ScTi in Pmmn was studied in DFT-r2SCAN, where its density equals 3.69 g/cm³.
Within DFT-r2SCAN, Ba2Pd4As3P in P-4m2 is found to have a colour CIELAB (L*) of 73, a colour CIELAB (a*) of 5, a colour CIELAB (b*) of 30 and a colour CIELAB (C*) of 31.
The (110) facet of Heusler CuAuZn₂ in Fm3̄m was studied in DFT-PBEsol, where its surface energy equals 1.17 J/m².
Within DFT-r2SCAN, the (311̄) facet of BaGa₄O₇ in C2/c is found to have a surface ionization energy of 6.40 eV.
Within rev-vdW-DF2, MgSnF6 in R-3 is found to have a formation energy of -3.00 eV per atom.
Within r2SCAN+U, Cr2(PO4)(P2O7) in C2/c (at 600 K) is found to have a lattice thermal conductivity (a) of 2.6 W/(m K), a lattice thermal conductivity (b) of 2.4 W/(m K) and a lattice thermal conductivity (c) of 3.3 W/(m K).
Within r2SCAN+U, Na₂BaMnF₆ in R3 is found to have a net magnetic moment of 0.50 μB per atom.
NbPtGa in F-43m was studied in DFT-r2SCAN, where its electrons per atom (filled shells, Ga 4p) equals 2.4 and its band centre from the valence band top (filled shells, Ga 4p) equals -2.59 eV.